Computed values

| Formula | Space group | Method | Bulk/shear modulus ratio | vl [km s⁻¹] | Transverse sound velocity [km s⁻¹] | Mean acoustic wave velocity [km s⁻¹] | Debye temperature θD [K] | Minimum lattice thermal conductivity [W/m-K] |
|---|---|---|---|---|---|---|---|---|
| C13H14Co | Pc | r2SCAN+rVV10 | 1.65 | 3.76 | 2.18 | 2.42 | 358 | 1.1 |
| Sr3TeO6 (strontium orthotellurate) | R-3 | r²SCAN | 2.62 | 5.43 | 2.73 | 3.06 | 360 | 0.95 |